First-principles data

With DFT-HSE06, we obtain for KYHgSe₃ (space group Cmcm) a calculated E_g^dir of 2.21 eV, a calculated band-gap energy (incl. SOC) of 2.10 eV and a calculated spin-orbit-corrected direct band-gap energy of 2.10 eV.

With DFT-HSE06, we obtain for Ga₂AlTe₃ (space group C2/m) a calculated E_g^dir of 2.01 eV, a calculated band-gap energy (incl. SOC) of 1.87 eV and a calculated spin-orbit-corrected direct band-gap energy of 1.94 eV.

Calculations on Ba₃Hf₂VO₉ (space group C2/m) with DFT-HSE06 yield a calculated E_g^dir of 2.75 eV and a calculated band-gap energy (incl. SOC) of 2.69 eV.

With DFT-HSE06, we obtain for BaPt₂S₃ (space group P4₁2₁2) a calculated E_g^dir of 2.28 eV, a calculated band-gap energy (incl. SOC) of 2.06 eV and a calculated spin-orbit-corrected direct band-gap energy of 2.20 eV.

With DFT-HSE06, we obtain for NaLi₂CuBr₄ (space group I4̄2m) a calculated E_g^dir of 4.03 eV and a calculated band-gap energy (incl. SOC) of 4.00 eV.

Calculations on CuTiPS₅ (space group P1̄) with DFT-HSE06 yield a calculated E_g^dir of 1.44 eV.

With DFT-HSE06, we obtain for CeSeCl (space group P2₁/c) a calculated E_g^dir of 3.24 eV.

With DFT-r2SCAN, we obtain for ordered Ga₀.₅Al₀.₅N (space group P3m1) a calculated E_g^dir of 3.39 eV.

With r2SCAN+rVV10, we obtain for Mg₂HgSeS₂ (space group Cmc2₁) a calculated E_g^dir of 2.18 eV.

With DFT-HSE06, we obtain for CsRb₄CuO₂Se (space group P4/mmm) a calculated E_g^dir of 2.29 eV and a calculated band-gap energy (incl. SOC) of 2.24 eV.

Calculations on TlNi₂SbO₆ (space group R3) with DFT-HSE06 yield a calculated E_g^dir of 2.01 eV and a calculated band-gap energy (incl. SOC) of 1.92 eV.

With HSE06+D3, we obtain for germanium(IV) sulfide (GeS₂) (space group P6₃mc) a calculated E_g^dir of 1.72 eV, a ρ of 4.04 g/cm^3 and a ΔE vs. competing phases of 94 meV per atom. In the lab, GeS2 (phase not stated) shows a density of 2.94 g/cm³ (287 K).

Calculations on C₁₃H₉NO₂ (space group P2₁) with DFT-HSE06 yield a calculated E_g^dir of 3.15 eV and a calculated band-gap energy (incl. SOC) of 3.15 eV.

With DFT-HSE06, we obtain for Ac₄TiO₄Se₄ (space group C2/m) a calculated E_g^dir of 1.57 eV, a calculated band-gap energy (incl. SOC) of 1.47 eV and a calculated spin-orbit-corrected direct band-gap energy of 1.47 eV.

Calculations on Ag5ScF8 (space group C2) with DFT-HSE06 yield a calculated E_g^dir of 2.85 eV.

Calculations on AuGaTe2 (space group I-42d) with HSE06+D3 yield a calculated E_g^dir of 0.46 eV, a calculated band-gap energy (incl. SOC) of 0.26 eV, a ρ of 7.58 g/cm^3 and a ΔE vs. competing phases of 19 meV per atom.

Calculations on stannite-type silver zinc tin sulfide with DFT-HSE06 yield a calculated E_g^dir of 1.35 eV, a calculated band-gap energy (incl. SOC) of 1.33 eV and a calculated spin-orbit-corrected direct band-gap energy of 1.33 eV.

With DFT-HSE06, we obtain for ilmenite sodium bismuthate(V) (space group R3̄) a calculated E_g^dir of 2.74 eV.

Calculations on lead sesquioxide (Pb₂O₃) (space group P2₁/c) with DFT-HSE06 yield a calculated E_g^dir of 2.17 eV, a calculated band-gap energy (incl. SOC) of 1.97 eV and a calculated spin-orbit-corrected direct band-gap energy of 2.14 eV.

With DFT-HSE06, we obtain for FeVSe₂ (space group P2₁/c) a calculated E_g^dir of 1.00 eV.

With DFT-HSE06, we obtain for Rb₃TlU₂Te₆ (space group C2/m) a calculated E_g^dir of 1.20 eV.

With DFT-HSE06, we obtain for Bi₁₀O₁₂(SeO₄)₃ (space group C2) a calculated E_g^dir of 3.98 eV, a calculated band-gap energy (incl. SOC) of 3.60 eV and a calculated spin-orbit-corrected direct band-gap energy of 3.66 eV.

Calculations on Ba₂Zn₂As₃ (space group C2/m) with r2SCAN+rVV10 yield a calculated E_g^dir of 0.28 eV.

Calculations on K2CuAsBr6 (space group Fm-3m) with DFT-HSE06 yield a calculated E_g^dir of 2.31 eV and a calculated band-gap energy (incl. SOC) of 0.90 eV.